Simulation summary

* Pd$_{9}$ScZn$_{2}$ (P4/mmm, tetragonal): r2SCAN L* (CIELAB colour) 82, CIELAB a* -6, b* (CIELAB color) -4, chroma C* 7
* AsBaF (C2/m, monoclinic): r2SCAN+rVV10 L* (CIELAB colour) 66, CIELAB a* -1, b* (CIELAB color) -3, chroma C* 3
* InSb$_{2}$Ti$_{5}$ (I4/mcm, tetragonal): r2SCAN L* (CIELAB colour) 73, CIELAB a* 1, b* (CIELAB color) 4, chroma C* 4
* PdPt14Sb (Cmmm): r2SCAN L* (CIELAB colour) 88, CIELAB a* 1, b* (CIELAB color) 6, chroma C* 6